1. Cr₄GaB₄ [Pmmm, orthorhombic]: DFT-r2SCAN cell volume (18 atoms) 166.1 Å³
2. TiWC [P3m1, trigonal]: RPBE cell volume 38.50 Å³, number of formula units Z 1
3. Al₃PAsSb [P3m1, trigonal]: optPBE-vdW cell volume 149.3 Å³, number of formula units Z 1
4. CeEuCr₂O₆ [Imm2, orthorhombic]: r²SCAN+U cell volume (20 atoms) 228.0 Å³
5. Bi₃SCl₇ [P3m1, trigonal]: r²SCAN+D4 cell volume 336.1 Å³, number of atoms in the cell 11
6. Os2O5 [C2/m]: TM cell volume (Z = 2) 182.0 Å³
7. Li₂O [Pn3̄m, cubic]: MACE-MPA-0 (machine-learned potential) cell volume 76.27 Å³, number of atoms in the cell 6, volume per atom 12.71 Å³
8. Ba5Sb2OSe [P4/mmm]: SevenNet-0 (machine-learned potential) cell volume (Z = 1) 347.2 Å³